Simulation summary

C₆H₂Cl₄InN₂S₄ [Cmcm, no. 63]; HSE06 hybrid DFT; theoretical electronic band gap 0.86 eV
Cu₂PtY₈ [C2/m, no. 12]; r2SCAN meta-GGA; minimum Y–Cu interatomic distance 2.73 angstrom; minimum Y–Pt interatomic distance 2.94 angstrom
Ga₂Y₅ [C2/c, no. 15]; r2SCAN meta-GGA; d ln μ/d ln V of the magnetic moment μ -0.02; modulus of hydrostatic compression 52.7 GPa
Al₂In₃NP₄ [R3m, no. 160]; rSCAN; theoretical electronic band gap 0.00 eV